Task: estimate the Eliashberg theory (on r2SCAN's linear response, with PBEsol's spin-orbit correction) result for Y2Ir2Si in C2/c, no. 15.
Answer: Sommerfeld coefficient γ in r2SCAN, with any correction for spin-orbit coupling 12.37 mJ/(mol K²), superconducting temperature by anisotropic Eliashberg theory in r2SCAN, with any correction for spin-orbit coupling 2.6 K, electron-phonon coupling λ 0.63, superconducting temperature by isotropic Eliashberg theory 2.3 K, spread of the superconducting gap over the Fermi surface in r2SCAN, with any correction for spin-orbit coupling 40 % and London penetration depth without defects in r2SCAN, with any correction for spin-orbit coupling 111 nm

Q: What does r2SCAN with the coupling to phonons give for Sc4GaS3 in R-3m, no. 166 (spin-orbit: if heavy)?
A: The Sommerfeld coefficient γ in r2SCAN, with any correction for spin-orbit coupling is 14.02 mJ/(mol K²).

Q: What does r2SCAN with the coupling to phonons give for Sc2MgO in P63/mmc, no. 194 (spin-orbit: if heavy)?
A: The Sommerfeld coefficient γ in r2SCAN, with any correction for spin-orbit coupling is 7.30 mJ/(mol K²).

Q: What does Eliashberg theory (on r2SCAN's linear response, with PBEsol's spin-orbit correction) give for BaPt in P63/mmc, no. 194?
A: The Sommerfeld coefficient γ in r2SCAN, with any correction for spin-orbit coupling is 1.29 mJ/(mol K²), the superconducting temperature by anisotropic Eliashberg theory in r2SCAN, with any correction for spin-orbit coupling is 0.0 K, the electron-phonon coupling λ is 0.14, the superconducting temperature by isotropic Eliashberg theory is 0.0 K, the product of λ and the phonons' mean square energy in r2SCAN, with any correction for spin-orbit coupling is 10 meV² and the logarithmic mean energy of the phonons that couple in r2SCAN, with any correction for spin-orbit coupling is 7.5 meV.

Task: estimate the Eliashberg theory (on r2SCAN's linear response, with PBEsol's spin-orbit correction) result for In2SnTe3 in I4/mmm, no. 139.
Answer: Sommerfeld coefficient γ in r2SCAN, with any correction for spin-orbit coupling 7.98 mJ/(mol K²), superconducting temperature by anisotropic Eliashberg theory in r2SCAN, with any correction for spin-orbit coupling 2.3 K, electron-phonon coupling λ 0.71, superconducting temperature by isotropic Eliashberg theory 2.3 K, London penetration depth without defects in r2SCAN, with any correction for spin-orbit coupling 58 nm and coherence length without defects in r2SCAN, with any correction for spin-orbit coupling 288 nm